DFT results

AlTaO₄ (#12), cobalt substituting for tantalum (Co_Ta)
functional: r2SCAN with HSE06 band edges
number of unpaired spins in charge state +2: 4
number of unpaired spins in charge state +1: 3
number of unpaired spins in charge state 0: 2
number of unpaired spins in charge state -1: 5
number of unpaired spins in charge state -2: 4
number of unpaired spins in charge state -3: 3

Bi2Mo3O12 (P21/c), Cl on O's site, site 4e at 0.38 0.21 0.43
functional: r2SCAN with HSE06 band edges
remark: further charges may be stable
number of unpaired spins in charge state +1: 0.00
number of unpaired spins in charge state 0: 1